At1 H2 Li1 (space group #63)
functional: r2SCAN+rVV10
mean Bader basin volume (Li): 4.3 Å³
mean Bader basin volume (H): 9.2 Å³
mean Bader basin volume (At): 61.6 Å³

intermetallic MgHfZr<sub>2</sub> (space group #123)
functional: r2SCAN
mean Bader basin volume (Hf): 22.0 Å³
mean Bader basin volume (Zr): 29.1 Å³

Cs<sub>4</sub>CrS<sub>4</sub> (cesium chromium sulfide) (space group #137)
functional: r2SCAN+rVV10
mean Bader basin volume (Cs): 39.8 Å³
mean Bader basin volume (Cr): 10.2 Å³
mean Bader basin volume (S): 37.3 Å³

intermetallic Mg<sub>3</sub>AgGa (space group #12)
functional: r2SCAN
mean Bader basin volume (Mg): 7.6 Å³
mean Bader basin volume (Ag): 36.7 Å³
mean Bader basin volume (Ga): 36.4 Å³

C<sub>4</sub>H<sub>4</sub>Mn<sub>3</sub>O<sub>10</sub>P<sub>2</sub> (space group #2)
functional: r2SCAN+U+rVV10
mean Bader basin volume (Mn): 10.4 Å³
mean Bader basin volume (H): 5.7 Å³
mean Bader basin volume (C): 7.9 Å³
mean Bader basin volume (P): 3.4 Å³
mean Bader basin volume (O): 14.9 Å³

ikaite (CaCO<sub>3</sub>·6H<sub>2</sub>O)
functional: r2SCAN+rVV10
mean Bader basin volume (Ca): 11.7 Å³
mean Bader basin volume (H): 1.7 Å³
mean Bader basin volume (C): 3.0 Å³
mean Bader basin volume (O): 16.0 Å³

As1 Be1 K1 O4 (space group #82)
functional: r2SCAN
mean Bader basin volume (K): 18.4 Å³
mean Bader basin volume (Be): 1.4 Å³
mean Bader basin volume (As): 7.8 Å³
mean Bader basin volume (O): 16.7 Å³

H1 I1 N2 Sr4 (space group #166)
functional: r2SCAN
mean Bader basin volume (Sr): 20.0 Å³
mean Bader basin volume (N): 23.2 Å³
mean Bader basin volume (H): 17.9 Å³
mean Bader basin volume (I): 42.7 Å³

NaLi<sub>2</sub>TlI<sub>4</sub> (sodium lithium thallium iodide) (space group #121)
functional: r2SCAN+rVV10
mean Bader basin volume (Na): 11.4 Å³
mean Bader basin volume (Li): 4.3 Å³
mean Bader basin volume (Tl): 38.2 Å³
mean Bader basin volume (I): 61.1 Å³

intermetallic ZrFe<sub>2</sub>Al<sub>5</sub> (space group #67)
functional: r2SCAN
mean Bader basin volume (Zr): 16.4 Å³
mean Bader basin volume (Fe): 18.8 Å³
mean Bader basin volume (Al): 13.1 Å³

MgInGaF<sub>6</sub> (magnesium indium gallium fluoride) (space group #149)
functional: r2SCAN
mean Bader basin volume (Mg): 4.5 Å³
mean Bader basin volume (In): 31.0 Å³
mean Bader basin volume (Ga): 6.6 Å³
mean Bader basin volume (F): 15.8 Å³

Sr4Al6O12Se (space group I-43m)
functional: r2SCAN
mean Bader basin volume (Sr): 20.0 Å³
mean Bader basin volume (Al): 3.5 Å³
mean Bader basin volume (O): 20.1 Å³
mean Bader basin volume (Se): 61.8 Å³

intermetallic Mn<sub>3</sub>Rh<sub>4</sub>Sn (space group #139)
functional: r2SCAN
mean Bader basin volume (Mn): 10.6 Å³
mean Bader basin volume (Rh): 17.6 Å³
mean Bader basin volume (Sn): 14.9 Å³

NaLiCeSe<sub>3</sub> (sodium lithium cerium selenide) (space group #11)
functional: r2SCAN+rVV10
mean Bader basin volume (Na): 9.4 Å³
mean Bader basin volume (Li): 4.1 Å³
mean Bader basin volume (Ce): 19.5 Å³
mean Bader basin volume (Se): 37.6 Å³

intermetallic CaYRh<sub>2</sub>Zn (space group #44)
functional: r2SCAN
mean Bader basin volume (Ca): 13.2 Å³
mean Bader basin volume (Y): 16.3 Å³
mean Bader basin volume (Rh): 25.9 Å³
mean Bader basin volume (Zn): 17.8 Å³

intermetallic La<sub>3</sub>Pd<sub>8</sub>Zn<sub>3</sub> (space group #12)
functional: r2SCAN
mean Bader basin volume (La): 20.8 Å³
mean Bader basin volume (Pd): 20.2 Å³
mean Bader basin volume (Zn): 14.4 Å³

intermetallic La<sub>2</sub>MgCoAl (space group #123)
functional: r2SCAN
mean Bader basin volume (La): 27.4 Å³
mean Bader basin volume (Mg): 30.6 Å³
mean Bader basin volume (Co): 25.6 Å³
mean Bader basin volume (Al): 22.0 Å³

Ag1 La5 O7 S5 Ti2 (space group #62)
functional: r2SCAN
mean Bader basin volume (Ag): 20.6 Å³
mean Bader basin volume (La): 19.2 Å³
mean Bader basin volume (Ti): 7.5 Å³
mean Bader basin volume (O): 13.3 Å³
mean Bader basin volume (S): 26.8 Å³

B2 K3 La1 O6 (space group #58)
functional: r2SCAN
mean Bader basin volume (K): 20.3 Å³
mean Bader basin volume (La): 18.4 Å³
mean Bader basin volume (B): 1.8 Å³
mean Bader basin volume (O): 18.1 Å³

intermetallic Pd<sub>2</sub>InGa (space group #4)
functional: r2SCAN
mean Bader basin volume (Pd): 18.0 Å³
mean Bader basin volume (In): 16.0 Å³
mean Bader basin volume (Ga): 13.6 Å³

intermetallic Y<sub>4</sub>RhPd<sub>2</sub> (space group #166)
functional: r2SCAN
mean Bader basin volume (Y): 17.3 Å³
mean Bader basin volume (Rh): 27.2 Å³
mean Bader basin volume (Pd): 34.4 Å³

CdOsBr<sub>6</sub> (cadmium osmium bromide) (space group #12)
functional: r2SCAN+rVV10
mean Bader basin volume (Cd): 17.8 Å³
mean Bader basin volume (Os): 15.4 Å³
mean Bader basin volume (Br): 32.8 Å³

La8AuAs3Te4 (space group R-3m)
functional: r2SCAN+rVV10
mean Bader basin volume (La): 23.9 Å³
mean Bader basin volume (Au): 38.1 Å³
mean Bader basin volume (As): 36.0 Å³
mean Bader basin volume (Te): 42.4 Å³

AuCrS2 (space group R3m, No. 160)
functional: r2SCAN
mean Bader basin volume (Au): 22.6 Å³
mean Bader basin volume (Cr): 9.5 Å³
mean Bader basin volume (S): 20.1 Å³

V<sub>2</sub>Se<sub>3</sub> (vanadium selenide) (space group #15)
functional: r2SCAN
mean Bader basin volume (V): 10.6 Å³
mean Bader basin volume (Se): 26.2 Å³

CsGa7 (space group R-3m)
functional: r2SCAN
mean Bader basin volume (Cs): 35.3 Å³
mean Bader basin volume (Ga): 21.3 Å³

Y6Si2Te3Se (space group C2/m)
functional: r2SCAN+rVV10
mean Bader basin volume (Y): 16.5 Å³
mean Bader basin volume (Si): 35.0 Å³
mean Bader basin volume (Te): 40.1 Å³
mean Bader basin volume (Se): 32.8 Å³

BaCu<sub>5</sub>ZnP<sub>2</sub> (barium copper zinc phosphide) (space group #123)
functional: r2SCAN
mean Bader basin volume (Ba): 25.7 Å³
mean Bader basin volume (Cu): 12.6 Å³
mean Bader basin volume (Zn): 12.9 Å³
mean Bader basin volume (P): 22.0 Å³

intermetallic LaRh<sub>2</sub>Ga<sub>2</sub> (space group #139)
functional: r2SCAN
mean Bader basin volume (La): 21.6 Å³
mean Bader basin volume (Rh): 20.3 Å³
mean Bader basin volume (Ga): 16.0 Å³

intermetallic Sc<sub>4</sub>IrAl (space group #216)
functional: r2SCAN
mean Bader basin volume (Sc): 14.5 Å³
mean Bader basin volume (Ir): 36.1 Å³
mean Bader basin volume (Al): 30.7 Å³

C2 N1 O3 Ti6 (space group #12)
functional: r2SCAN
mean Bader basin volume (Ti): 8.2 Å³
mean Bader basin volume (C): 12.0 Å³
mean Bader basin volume (O): 11.4 Å³
mean Bader basin volume (N): 11.2 Å³

As1 At3 Ba6 Te2 (space group #12)
functional: r2SCAN+rVV10
mean Bader basin volume (Ba): 31.1 Å³
mean Bader basin volume (As): 48.4 Å³
mean Bader basin volume (Te): 54.7 Å³
mean Bader basin volume (At): 58.3 Å³